Simulation summary

DFT (r2SCAN) gives the (11-1) surface of Cs3AcF6 (space group P21/c) a surface energy γ of 0.23 J/m^2.
DFT (PBEsol) gives the (11-20) surface of Cd2ZnSe3 (space group P3m1) (6.3 Å film) a surface energy γ of 0.36 J/m^2.
DFT (r2SCAN) gives the (100) face of kononovite (NaMg(SO4)F) (O-terminated, with O and NaMgSF beneath) a surface energy γ of 0.37 J/m^2.
DFT (r2SCAN) gives the orthorhombic Ru4Si3(100) surface (space group Pnma, orthorhombic) (terminated by Ru (out of Ru2Si2), with RuSi (out of Ru3Si), 2 Ru (out of Ru3Si), Si, RuSi2 (out of Ru2Si2) and Si beneath) a surface energy γ of 2.51 J/m^2.
DFT (r2SCAN) gives the (101) surface of tetragonal LaOF (space group P4/nmm) a surface energy γ of 0.66 J/m^2.
DFT (r2SCAN) predicts that the (311) surface of CaZn2F6 (space group Pbcn) has a surface energy γ of 0.57 J/m^2.
r2SCAN+rVV10 gives the (021) surface of Pd3Pb2Sb (space group Cmc21) a surface energy γ of 0.97 J/m^2.
DFT (r2SCAN) predicts that the monoclinic CaLaAl3O7(001) surface (space group P21, monoclinic) (O-terminated, with LaAlO beneath) has a surface energy γ of 1.46 J/m^2.
r2SCAN+rVV10 gives the (10-11) face of rhombohedral sodium manganese trichloride (NaMnCl3) (space group R-3, rhombohedral) (film 5.4 angstroms in thickness) (remark: doubtful: it includes the strain energy of another functional's geometry) a surface energy γ of 0.35 J/m^2.
DFT (r2SCAN) gives the hexagonal Ni2Sb3(0001) surface (space group P63/mmc, hexagonal) (NM calculation) a surface energy γ of 0.31 J/m^2.
EAM (force field) predicts that the rhombohedral Ag5Al2(10-11) surface (space group R-3m, rhombohedral) (film 5.0 angstroms in thickness) (remark: doubtful: the cells may differ in a second way, such as a distortion that only some of them made, so their differences needn't come from the stated change) has a surface energy γ of 1.05 J/m^2.
DFT (r2SCAN) predicts that the tetragonal In2IrO6(100) surface (space group P42/mnm, tetragonal) (O-terminated, with 2 O beneath) has a surface energy γ of 1.22 J/m^2.